Simulation summary

We ran r²SCAN+rVV10 on the (01-11) surface plane of In5Te in P-3m1, trigonal and found that its specific surface energy is 0.49 J/m². When the (310) surface plane of Zr4CN in I41md, tetragonal is calculated with r²SCAN, the specific surface energy is 1.99 J/m². We ran r²SCAN on the (131) surface plane of Rh7Nb3 in Cmmm, orthorhombic and found that its specific surface energy is 2.60 J/m². When the (001) surface plane of orthorhombic ZnAs (Zn-terminated, with As beneath) is calculated with r²SCAN, the specific surface energy is 0.54 J/m². When the (02-21) surface of Zr3VFe8 in R3m is calculated with r²SCAN, the specific surface energy is 2.43 J/m². When the (120) surface plane of Nb2BaO6 in Pbam, orthorhombic (terminated by half a layer of BaO2, with O beneath) is calculated with r²SCAN, the specific surface energy is 0.79 J/m². When the (001) surface of Sr5Ge2N6 in C2/c (ending in Sr over N) is calculated with r²SCAN, the specific surface energy is 1.08 J/m². We ran r²SCAN on the (0001) surface of Mg4Cu20CdZn15 in R-3m and found that its specific surface energy is 1.41 J/m².